{"compound": "GdTa0.375Nb0.625O4", "space_group": "#15", "system": "disordered solid solution", "method": "HSE06", "computed energy band gap [eV]": 5.30}
{"compound": "cesium iodide CsI2", "space_group": "#12", "system": "(100) biaxial strain, ε_∥ = +2%, ε_⊥ = 0", "method": "HSE06", "computed energy band gap [eV]": 2.36}
{"compound": "thallium nickel protactinium oxide Tl3Ni2PaO6", "space_group": "#12", "method": "HSE06", "computed energy band gap [eV]": 1.29}
{"compound": "Ag-Pt-Pd compound Ag2PtPd", "space_group": "#123", "method": "HSE06", "computed energy band gap [eV]": 0.00}